First-principles data

r²SCAN run on DyGa₃Ni₂ (P6/mmm, no. 191), Al at infinite dilution (remark: it replaces Ga) finished: ΔH_sol at saturation = 0.31 eV, relaxation volume ΔV_rel = 0.2 Å³ per solute atom
r²SCAN run on 4H-BaRuO3 (P63/mmc), dilute Co solute (remark: it replaces Ru) finished: ΔH_sol at saturation = 0.48 eV, relaxation volume ΔV_rel = -3.3 Å³ per solute atom
r²SCAN run on Ba₂Mn₃O₂Sb₂ (I4/mmm, no. 139), Co at infinite dilution (remark: it replaces Mn) finished: ΔH_sol at saturation = 1.26 eV, relaxation volume ΔV_rel = -9.7 Å³ per solute atom, impurity moment μ_imp = 1.8 μ_B
r²SCAN run on ordered TiGe₀.₅Si₀.₅ (P2₁/m, no. 11), P at infinite dilution (remark: it replaces Si) finished: ΔH_sol at saturation = 0.52 eV, relaxation volume ΔV_rel = -2.2 Å³ per solute atom
r²SCAN run on Fe₆Ga₆Mn (Immm, no. 71), Sn at infinite dilution (remark: it replaces Ga) finished: ΔH_sol at saturation = 0.47 eV, relaxation volume ΔV_rel = 6.7 Å³ per solute atom
r²SCAN run on Ge₂LaRh₂ (I4/mmm, no. 139), Si at infinite dilution (remark: it replaces Ge) finished: ΔH_sol at saturation = 0.00 eV, relaxation volume ΔV_rel = -2.4 Å³ per solute atom
r²SCAN run on β-Mn-type Co₂Mo₃N, Cu at infinite dilution (remark: it replaces Co) finished: ΔH_sol at saturation = -0.03 eV, relaxation volume ΔV_rel = 0.8 Å³ per solute atom
r²SCAN run on BaAu3Ge (P4/nmm), dilute P solute (remark: it replaces Au) finished: ΔH_sol at saturation = 0.34 eV, relaxation volume ΔV_rel = -4.5 Å³ per solute atom
r2SCAN+rVV10 run on 3R-niobium(IV) selenide, W at infinite dilution (remark: it replaces Nb) finished: ΔH_sol at saturation = 0.15 eV, relaxation volume ΔV_rel = -4.7 Å³ per solute atom, impurity moment μ_imp = -0.1 μ_B
r²SCAN run on EuSe₃Zr (Pnma, no. 62), Ca at infinite dilution (remark: it replaces Eu) finished: ΔH_sol at saturation = 0.38 eV, relaxation volume ΔV_rel = -2.0 Å³ per solute atom
r²SCAN run on epsilon-trinickel nitride, Ag at infinite dilution (remark: it replaces Ni) finished: ΔH_sol at saturation = 1.51 eV, relaxation volume ΔV_rel = 7.5 Å³ per solute atom
r²SCAN run on zirconium disilicide (Cmcm, no. 63), Ca at infinite dilution (remark: it replaces Zr) finished: ΔH_sol at saturation = 1.07 eV, relaxation volume ΔV_rel = 7.1 Å³ per solute atom
r²SCAN run on orthorhombic dicobalt silicide, Ge at infinite dilution (remark: it replaces Si) finished: ΔH_sol at saturation = 0.32 eV, relaxation volume ΔV_rel = 2.7 Å³ per solute atom
r²SCAN run on N₈TaTi₇ (Fm3̄m, no. 225), Si at infinite dilution (remark: it replaces Ta) finished: ΔH_sol at saturation = 1.84 eV, relaxation volume ΔV_rel = -5.4 Å³ per solute atom
r²SCAN run on Rh₃ScSi₇ (R3̄c, no. 167), As at infinite dilution (remark: it replaces Si) finished: ΔH_sol at saturation = 2.22 eV, relaxation volume ΔV_rel = 3.4 Å³ per solute atom
r²SCAN run on Heusler Co₂MnSi (Fm3̄m, no. 225), Au at infinite dilution (remark: it replaces Co) finished: ΔH_sol at saturation = 1.36 eV, relaxation volume ΔV_rel = 11.6 Å³ per solute atom, impurity moment μ_imp = 0.1 μ_B
r²SCAN run on ordered Zr₀.₂₅Ti₀.₇₅N (Pm3̄m, no. 221), La at infinite dilution (remark: it replaces Ti) finished: ΔH_sol at saturation = 2.28 eV, relaxation volume ΔV_rel = 15.5 Å³ per solute atom
r²SCAN run on rock-salt titanium(IV) carbide, P at infinite dilution (remark: it replaces C) finished: ΔH_sol at saturation = 1.60 eV, relaxation volume ΔV_rel = 10.0 Å³ per solute atom, strongest solute–vacancy binding energy among neighboring sites = 0.09 eV
r²SCAN run on AlB2-type zirconium boride (P6/mmm, no. 191), Si at infinite dilution (remark: it replaces B) finished: ΔH_sol at saturation = 1.58 eV, relaxation volume ΔV_rel = 8.7 Å³ per solute atom, strongest solute–vacancy binding energy among neighboring sites = 1.35 eV
r²SCAN run on Co2FeAl (Fm-3m), dilute Ba solute (remark: it replaces Al) finished: ΔH_sol at saturation = 5.80 eV, relaxation volume ΔV_rel = 19.3 Å³ per solute atom
r²SCAN run on L12 Ni3Ge (Pm-3m), dilute V solute (remark: it replaces Ge) finished: ΔH_sol at saturation = 0.08 eV, relaxation volume ΔV_rel = -0.8 Å³ per solute atom
r²SCAN run on L12 AlCu₃ (Pm3̄m, no. 221), Pd at infinite dilution (remark: it replaces Cu) finished: ΔH_sol at saturation = 0.44 eV, relaxation volume ΔV_rel = 3.8 Å³ per solute atom
r²SCAN run on Hf3Ge2 (P4/mbm), dilute B solute on Ge's site finished: ΔH_sol at saturation = 1.43 eV, relaxation volume ΔV_rel = -9.3 Å³ per solute atom
r²SCAN run on AlB2-type scandium diboride (P6/mmm, no. 191), dilute O incorporated on the B sublattice (OB) finished: ΔH_sol at saturation = 4.24 eV, relaxation volume ΔV_rel = 2.0 Å³ per solute atom, strongest solute–vacancy binding energy among neighboring sites = 2.17 eV
r²SCAN run on C54 titanium disilicide, In at infinite dilution (remark: it replaces Si) finished: ΔH_sol at saturation = 1.76 eV, relaxation volume ΔV_rel = 11.0 Å³ per solute atom
r²SCAN run on Tm6Cu16Al7 (Fm-3m), dilute Se solute (remark: it replaces Al) finished: ΔH_sol at saturation = 2.21 eV, relaxation volume ΔV_rel = 1.9 Å³ per solute atom
r²SCAN run on H-phase AlCTi₂, Si at infinite dilution (remark: it replaces Al) finished: ΔH_sol at saturation = 0.48 eV, relaxation volume ΔV_rel = -5.0 Å³ per solute atom
r²SCAN run on Ge₄Sc₅ (Pnma, no. 62), As at infinite dilution (remark: it replaces Ge) finished: ΔH_sol at saturation = -0.02 eV, relaxation volume ΔV_rel = 2.3 Å³ per solute atom
r²SCAN run on La2Ni2In (Pbam), dilute Cu solute (remark: it replaces Ni) finished: ΔH_sol at saturation = -0.04 eV, relaxation volume ΔV_rel = 3.7 Å³ per solute atom
r²SCAN run on monostrontium ruthenate (I4/mcm, no. 140), Sc at infinite dilution (remark: it replaces Ru) finished: ΔH_sol at saturation = 0.02 eV, relaxation volume ΔV_rel = 4.5 Å³ per solute atom
r²SCAN run on yuanjiangite (AuSn), W at infinite dilution (remark: it replaces Au) finished: ΔH_sol at saturation = 2.14 eV, relaxation volume ΔV_rel = -5.7 Å³ per solute atom